r²SCAN predicts that Sn2CsO3F3 (F222, No. 22) has a cell volume of 1220 Å³ and a number of formula units Z of 8.

CAM-B3LYP gives Ca2Au2AsP (P3m1) a cell volume of 131.3 Å³, a number of formula units Z of 1 and a volume per atom of 21.88 Å³.